DFT results

## LaCoCu2 in R3m
r2SCAN+rVV10 results
average volume per atom: 17.7 Å^3/atom

## HfPtZn$_{2}$ in Cmcm
DFT (r2SCAN) results
work of adhesion to MgO(001) (r2SCAN): 0.36 J/m^2
interface energy with MgO(001) (r2SCAN): 1.94 J/m^2
wetting ratio on MgO(001) (r2SCAN): 0.15

## SrCa$_{2}$NSb in P4/mmm
DFT (r2SCAN) results
lowest ω$_{opt}$(Γ) (< 0 if imaginary): 76.07 cm⁻¹

## BiZn4CsAs2 in P4/mmm, +1% uniaxial strain along [001]
revTPSS results
mean density of states in a window of roughly ±0.2 eV centred on E$_{F}$: 0.120 states/eV per atom